Simulation summary

| Formula | Space group | Case | Theory | Remark | Surface energy σ [J/m^2] |
|---|---|---|---|---|---|
| RbBeCl3 | Cmc21 | (010) surface, 13.7 Å film | WC | doubtful: it includes the strain energy of another functional's geometry | 0.09 |